Calculated properties

| formula | functional | equilibrium interface separation d<sub>eq</sub> [Å] |
|---|---|---|
| Cu<sub>3</sub>Au (111) bonded to ZnF<sub>2</sub> (100) | r2SCAN+rVV10 | 1.98 |
| Pd (001) bonded to MgO (110) | r2SCAN+rVV10 | 2.15 |